Computed values

compound, space group, case, theory, remark, result
ScHfInGa, P4mm, -, r2SCAN meta-GGA, -, calculated Eg^SOC 0.00 eV
Hf₂IrGa, P2₁/m, -, r2SCAN meta-GGA, -, calculated Eg^SOC 0.00 eV
Fe₄Pt₅, I4/mmm, -, r2SCAN meta-GGA, -, calculated Eg^SOC 0.00 eV
PdSn₄P₂, P2/m, -, HSE06 hybrid DFT, -, calculated Eg^SOC 0.00 eV
TaNi₁₄Si, P4/mmm, -, r2SCAN meta-GGA, -, calculated Eg^SOC 0.00 eV
GaTe₀.₁₁₄Se₀.₈₈₆, P6₃/mmc, random-alloy phase, HSE06 hybrid DFT, -, calculated Eg^SOC 1.78 eV; calculated Eg bowing factor 0.27 eV
BiS, P-3m1, -, HSE06 hybrid DFT, -, calculated Eg^SOC 0.00 eV
DyAuGe, P6₃mc, -, r2SCAN meta-GGA, 4f levels left out, calculated Eg^SOC 0.00 eV
Y₂PtAu, Pmc2₁, -, r2SCAN meta-GGA, -, calculated Eg^SOC 0.00 eV
Sr₄AuZn₃, Pmm2, -, r2SCAN meta-GGA, -, calculated Eg^SOC 0.00 eV
Ag₅AuTe₃, C2/c, -, r2SCAN meta-GGA, -, calculated Eg^SOC 0.00 eV
Mg₀.₇₃₃Zn₀.₂₆₇SiAs₂, I-42d, random-alloy phase, HSE06 hybrid DFT, -, calculated Eg^SOC 1.77 eV; calculated Eg bowing factor -0.10 eV